{"formula": "Ga2STe2", "sg": "R-3m, no. 166", "xc": "r2SCAN+rVV10", "density [g/cm³]": 5.790, "mean distance to the nearest neighbour [Å]": 2.692, "lattice constant a [Å]": 3.801, "lattice constant c [Å]": 29.34, "mean distance from the Ga site to its 6 nearest neighbours [Å]": 2.697}
{"formula": "Al2Si2O7", "sg": "C2/c, no. 15", "case": "boron dopant on a silicon site, at the allowed chemical potentials that minimize its formation energy", "xc": "r2SCAN with HSE06 band edges", "remark": "further charges may be stable", "formation energy with Fermi level in mid gap [eV]": 0.88}
{"formula": "Ti3PdZn2", "sg": "Pmmm", "xc": "r2SCAN", "elastic constant (C44) [GPa]": 93.4, "elastic constant (C55) [GPa]": 33.4, "elastic constant (C66) [GPa]": 96.4}
{"formula": "Sn4AlMg3Ba2", "sg": "P-4m2, no. 115", "xc": "r2SCAN", "interband ε2 (3 eV)": 17, "interband ε2 (5 eV)": 4.7}
{"formula": "Eu3As2S8(0001)", "sg": "R-3c, no. 167", "case": "outermost layer As, subsurface 3 S, from the bulk band edges", "xc": "r2SCAN+rVV10", "surface electron affinity [eV]": 5.14}
{"formula": "BaK8Te6", "sg": "I-42m, no. 121", "xc": "r2SCAN+rVV10", "volume [Å³/atom]": 38.3}
{"formula": "Fe5O8", "sg": "C2/m, no. 12", "xc": "HSE06", "sizes of the largest moments within atomic spheres (Fe) [μB]": 3.96, "sizes of the largest moments within atomic spheres (O) [μB]": 0.18}
{"formula": "ordered Sr0.5Ca0.5Si2", "sg": "P-3m1, no. 164", "case": "scandium dopant on a calcium site, 1 in every 4 substituted", "xc": "r2SCAN-L", "substitution energy [eV]": 0.59}
{"formula": "BiPd2", "sg": "I4/mmm, no. 139", "xc": "r2SCAN", "wavelength (dip in reflectance) [nm]": 540, "reflectance (dip in reflectance) [%]": 51}
{"formula": "Sc3PdAg3O8", "sg": "C2/m, no. 12", "xc": "r2SCAN", "highest phonon frequency [cm-1]": 643, "highest longitudinal phonon frequency at gamma [cm-1]": 643, "mean phonon frequency [cm-1]": 328, "Debye temperature of the mean phonon frequency [K]": 629, "widest phonon gap [cm-1]": 0, "zero point energy [meV/atom]": 61.0}
{"formula": "TaSi2 on Si(111), with segregated Y", "xc": "r2SCAN", "interface energy [J/m²]": 1.33}
{"formula": "GaMg7", "sg": "I4/mmm, no. 139", "xc": "r2SCAN", "reflectance (450 nm) [%]": 87, "reflectance (550 nm) [%]": 87, "reflectance (633 nm) [%]": 88, "reflectance (650 nm) [%]": 88}
{"formula": "TaNi2Pd", "sg": "I4/mmm", "xc": "r2SCAN", "unscreened plasma energy of free electrons [eV]": 4.46, "least unscreened plasma energy over polarisations [eV]": 4.11, "lowest plasmon [eV]": 15.27, "interband onset [eV]": 0.47, "sunlight absorbed by an opaque piece [%]": 45, "daylight through a 10 nm film [%]": 14}
{"formula": "ScMnO3", "sg": "P63cm, no. 185", "case": "300 K", "xc": "r2SCAN+U", "cubic forces at classical thermal displacements percent of harmonic": 15, "four phonon percent of heat carrying phonons scattering": 3, "tunnelling percent of conductivity": 9}
{"formula": "MnMgSiO4", "sg": "Imma, no. 74", "xc": "r2SCAN", "formation energy [eV/atom]": -2.53}
{"formula": "Fr2KAt3", "sg": "P-3m1", "xc": "r2SCAN+rVV10", "hole mass (in the ab plane) [m_e]": 3.3, "hole mass (along c) [m_e]": 3.4}